compound	space group	theory	remark	result
AgPd2GaSe4	Pmmn	r²SCAN	-	volume of the unit cell (Z = 2) 337.9 Å³
Tm2O2Se	P-3m1, No. 164	HSE	-	volume of the unit cell 83.57 Å³; number of atoms in the cell 5
sodium zinc oxide (Na2Zn2O3)	P43212, No. 96	r²SCAN	-	volume of the unit cell (28 atoms) 354.8 Å³
scheelite-type CaMoO4	-	r²SCAN+U	-	unit-cell volume 310.8 Å³; number of atoms in the cell 24
ZrAgGa	P63/mmc	PET-OMat-S (machine-learned potential)	-	unit cell volume 111.4 Å³; number of atoms in the cell 6
cesium palladium oxide (CsPd3O4)	P4/mmm, No. 123	r²SCAN	-	cell volume V 158.6 Å³; number of atoms in the cell 8
Sb3O2ClF4	P-1, No. 2	r²SCAN+rVV10	-	volume of the conventional unit cell 350.0 Å³; number of atoms in the cell 20
Cd2PbSiP4	I-4, No. 82	r²SCAN	-	cell volume V 384.8 Å³; number of formula units Z 2
barium palladium phosphide (Ba4PdP)	P2/m, No. 10	HSE	-	unit cell volume (Z = 1) 296.5 Å³; volume per atom 49.42 Å³
Ba3SrBi2S	Immm	HSE	-	unit cell volume (Z = 2) 595.5 Å³
TiNb2CN2	P-3m1, No. 164	MACE-MPA-0 (machine-learned potential)	-	cell volume 63.61 Å³; number of atoms in the cell 6
intermetallic HfTiAg10	I4/mmm, No. 139	HSE	-	unit cell volume 431.1 Å³; number of formula units Z 2
intermetallic CrMn2Ni	P4/mmm, No. 123	r²SCAN	doubtful	unit cell volume (4 atoms) 52.32 Å³
tetragonal zircon BiVO4	-	r²SCAN+rVV10	-	unit cell volume (Z = 4) 340.8 Å³
platinum aluminum niobium oxide (PtAlNbO6)	P2/m, No. 10	r²SCAN	-	volume of the unit cell (36 atoms) 370.8 Å³
Li3Ca3Nd3Mg17Zn3	R3m, No. 160	r²SCAN	-	cell volume (hexagonal axes) 2099 Å³; number of formula units Z 3